When AlTaSi (Fdd2) is calculated with r²SCAN, the bulk modulus is 170 GPa.